With r²SCAN, we obtain for orthorhombic SrRh2B2 (Fddd, No. 70) (spin-orbit: if heavy) an Allen-Dynes logarithmic average frequency ω_ln (r2SCAN, any SOC correction included) of 26.7 meV and a product λ⟨ω²⟩ of EPC constant and mean square phonon frequency in r2SCAN, with any SOC correction of 305 meV².